According to r2SCAN meta-GGA, tetragonal Tb4Fe2Ni2C4H in P4_2/mmc, no. 131 has a maximum spin polarization of the current over all directions of 0.00 %, a maximal altermagnetic spin-splitting energy of 0.00 eV, an average altermagnetic (AM) splitting of opposite-spin bands of 0.000 eV and an altermagnetic (AM) stabilisation energy ΔE = min(E_non-AM) − min(E_AM) of -25.0 meV per magnetic atom.